With r2SCAN, we obtain for hexagonal magnesium nickel phosphide MgNiP (space group P$\bar{6}$2m) an energy above the hull (EAH) of 47 meV per atom, a cohesive energy of the solid of 3.88 eV atom⁻¹, a total DOS at the Fermi energy of 0.47 per eV per atom, an unrenormalised electronic heat capacity coefficient of 3.33 mJ/(mol K²) and a crystallographic density D$_{x}$ of 4.72 g/cm3.
With r2SCAN, we obtain for tetragonal cerium tin oxide Ce$_{2}$SnO$_{2}$ (space group I4/mmm) an energy above the hull (EAH) of 0.0 meV per atom, a cohesive energy of the solid of 6.12 eV atom⁻¹, a total DOS at the Fermi energy of 0.46 per eV per atom, an unrenormalised electronic heat capacity coefficient of 5.45 mJ/(mol K²), a crystallographic density D$_{x}$ of 6.66 g/cm3 and a ΔH$_{f}$ (incl. SOC) of -2.745 eV atom⁻¹.
With r2SCAN, we obtain for tetragonal La$_{2}$ZnAl intermetallic (space group P4/mmm) an energy above the hull (EAH) of 43 meV per atom, a cohesive energy of the solid of 3.59 eV atom⁻¹, a total DOS at the Fermi energy of 0.96 per eV per atom, an unrenormalised electronic heat capacity coefficient of 9.08 mJ/(mol K²) and a crystallographic density D$_{x}$ of 5.66 g/cm3.
With r2SCAN, we obtain for Sc7Au2Se2 (space group Imm2) an energy above the hull (EAH) of 32 meV per atom, a cohesive energy of the solid of 4.67 eV atom⁻¹, a total DOS at the Fermi energy of 0.69 per eV per atom, an unrenormalised electronic heat capacity coefficient of 17.9 mJ/(mol K²), a crystallographic density D$_{x}$ of 6.15 g/cm3 and a ΔH$_{f}$ (incl. SOC) of -1.048 eV atom⁻¹.
Calculations on BaCuVS3 (space group Cmcm) with r2SCAN yield an energy above the hull (EAH) of 21 meV per atom, a cohesive energy of the solid of 4.65 eV atom⁻¹, a total DOS at the Fermi energy of 0.08 per eV per atom, an unrenormalised electronic heat capacity coefficient of 1.14 mJ/(mol K²) and a crystallographic density D$_{x}$ of 4.77 g/cm3.
Calculations on orthorhombic Sc$_{2}$MnFe$_{2}$ intermetallic (space group Pmmn) with r2SCAN yield an energy above the hull (EAH) of 162 meV per atom, a cohesive energy of the solid of 4.10 eV atom⁻¹, a total DOS at the Fermi energy of 0.72 per eV per atom, an unrenormalised electronic heat capacity coefficient of 8.50 mJ/(mol K²) and a crystallographic density D$_{x}$ of 5.08 g/cm3.
With r2SCAN, we obtain for orthorhombic La$_{2}$Co$_{5}$Ga$_{4}$ intermetallic (space group Fmmm) an energy above the hull (EAH) of 187 meV per atom, a cohesive energy of the solid of 4.16 eV atom⁻¹, a total DOS at the Fermi energy of 0.34 per eV per atom, an unrenormalised electronic heat capacity coefficient of 8.9 mJ/(mol K²) and a crystallographic density D$_{x}$ of 7.48 g/cm3.
Calculations on trigonal cesium iron iridium oxide CsFeIrO$_{6}$ (space group P312) with r²SCAN+U yield an energy above the hull (EAH) of 141 meV per atom, a total DOS at the Fermi energy of 0.24 per eV per atom, an unrenormalised electronic heat capacity coefficient of 4.95 mJ/(mol K²), a crystallographic density D$_{x}$ of 5.10 g/cm3 and a ΔH$_{f}$ (incl. SOC) of -1.082 eV atom⁻¹.
Calculations on TiFe4Al3 (space group P4/mmm) with r2SCAN yield an energy above the hull (EAH) of 93 meV per atom, a cohesive energy of the solid of 4.46 eV atom⁻¹, a total DOS at the Fermi energy of 0.43 per eV per atom, an unrenormalised electronic heat capacity coefficient of 8.08 mJ/(mol K²) and a crystallographic density D$_{x}$ of 5.94 g/cm3.
With r2SCAN, we obtain for monoclinic Sc$_{6}$CSe$_{5}$ (space group C2/m) an energy above the hull (EAH) of 0.0 meV per atom, a cohesive energy of the solid of 5.41 eV atom⁻¹, a total DOS at the Fermi energy of 0.56 per eV per atom, an unrenormalised electronic heat capacity coefficient of 15.7 mJ/(mol K²) and a crystallographic density D$_{x}$ of 4.87 g/cm3.
Calculations on La2RhSi (space group Amm2) with r2SCAN yield an energy above the hull (EAH) of 49 meV per atom, a cohesive energy of the solid of 5.29 eV atom⁻¹, a total DOS at the Fermi energy of 1.00 per eV per atom, an unrenormalised electronic heat capacity coefficient of 9.44 mJ/(mol K²) and a crystallographic density D$_{x}$ of 6.76 g/cm3.
Calculations on orthorhombic Sc$_{2}$GeP (space group Cmcm) with r2SCAN yield an energy above the hull (EAH) of 5 meV per atom, a cohesive energy of the solid of 5.12 eV atom⁻¹, a total DOS at the Fermi energy of 0.32 per eV per atom, an unrenormalised electronic heat capacity coefficient of 3.00 mJ/(mol K²) and a crystallographic density D$_{x}$ of 4.22 g/cm3.